First-principles data

With WC, we obtain for CaLi2In [Fm-3m, no. 225] a cell volume V of 345.1 Å³, a number of formula units Z of 4 and a volume per atom of 21.57 Å³.

Calculations on SiB2O5 [C2, no. 5] with r2SCAN0 yield a unit cell volume of 273.3 Å³ and a number of formula units Z of 4.

Calculations on ScMnTiSi2 [C2/m, no. 12] with DFT (PBEsol) yield a unit cell volume of 298.5 Å³ and a number of atoms in the cell of 20.

Calculations on YTaO4 [I41md] with SevenNet-0 (machine-learned potential) yield a volume of the unit cell (Z = 4) of 325.6 Å³.

With r2SCAN meta-GGA, we obtain for CuAgZn2 [Fm-3m, no. 225] a unit cell volume of 224.6 Å³ and a number of formula units Z of 4.

With r2SCAN+rVV10, we obtain for CsPd2Sb [Pmmn] a unit-cell volume of 230.5 Å³ and a number of formula units Z of 2.

With MACE-MPA-0 (machine-learned potential), we obtain for HfSiO4 (hafnium silicate) [C2, no. 5] a conventional cell volume (Z = 4) of 465.9 Å³.

With r2SCAN+U, we obtain for Mn2Ga3AlO8 [R-3m, no. 166] a conventional cell volume (hexagonal axes, 42 atoms) of 443.5 Å³ and a volume per atom of 10.56 Å³.